Computed values

r²SCAN+rVV10 gives BiAlSe₂ (R3̄m) a DOS-weighted average of E − EF over occupied Se 4p states of -3.16 eV.
DFT-r2SCAN predicts that the (101) surface of Zr5MoRh4 (P4/mmm) (12.9 Å film) has a surface energy γ of 2.3 J m-2.
r²SCAN+U predicts that Nb₃V₃O₈ (P2₁/m) has an energetic preference for ferromagnetism over the lowest-lying alternative ordering of -85 meV per magnetic atom.
DFT-r2SCAN gives Y₂Co₁₇H₃ (R3̄m) a g(EF) of 0.77 per eV per atom.
DFT-r2SCAN predicts that Nb₈Ga (Fmmm) has a mean atoms-in-molecules (AIM) basin volume for Nb of 17.7 Å3 and a mean atoms-in-molecules (AIM) basin volume for Ga of 17.7 Å3.
DFT-r2SCAN predicts that a random alloy of Gd0.75Er0.25VO4 (I41/amd) has a mean nearest-neighbor Gd–O bond distance of 2.40 Å and a mean nearest-neighbor Er–O bond distance of 2.35 Å.
DFT-r2SCAN predicts that Sr₂CuIn₃ (Fmmm) has an unscreened Drude plasma energy of 3.92 eV, a smallest principal Drude plasma energy ħω_p of 3.50 eV, a position of the lowest plasmon resonance of 10.82 eV, a plasmonic figure of merit −ε′/ε″ at 633 nm of 0.48, a solar absorptance of an opaque sample of 39 % and a luminous transmittance of a 10 nm thick film of 41 %.
DFT-r2SCAN gives CaAg₄Ga₂ (R3̄m) an energy width ΔE of the hyperbolic window of 0.00 eV and an avg. Im ε_inter for λ from 800 to 2500 nm of 48.
DFT (LDA) gives LaCuPt2Zn2 (Cccm) (remark: doubtful: it includes the strain energy of another functional's geometry) a heat of formation of -0.6 eV atom⁻¹.
DFT-r2SCAN gives HfCu₂(112̄0) surface (P6/mmm) (remark: on (11−20), O next to Hf, H to Cu and Hf) an activation barrier Ea for H₂O(ads) dissociation calculated with the r2SCAN functional of 0.33 eV, a TS energy for H₂O bond scission calculated with the r2SCAN meta-GGA of -0.66 eV and an E_ads(dissociated H₂O, adjacent fragments, r2SCAN) of -3.13 eV.
DFT-r2SCAN predicts that Sc₄InN₃(101̄0) surface (P6₃/mmc) has a surface energy γ of 1.5 J m-2.
DFT-r2SCAN predicts that TiFe₂Pt₉ (P4/mmm) has a closest Fe–Pt contact distance of 2.72 Å, a shortest Pt–Pt distance of 2.75 Å and a closest Ti–Pt contact distance of 2.75 Å.